DFT results

When tetragonal NiCuIn4 (P4/mmm) (with the lattice vectors of NiAgIn4) is calculated with PBEsol+DMFT, the electronic heat capacity coefficient γ is 5.694 mJ/(mol K²).
When tetragonal CuAu5Si (P4/mmm) is calculated with r2SCAN meta-GGA, the energy above hull is 50 meV/atom, the cohesive energy is 3.65 eV/atom, the states at Fermi level is 0.33 per eV per atom, the unenhanced Sommerfeld coefficient is 5.46 mJ/(mol K²), the density is 15.13 g/cm³ and the formation energy with spin-orbit coupling is 0.009 eV/atom.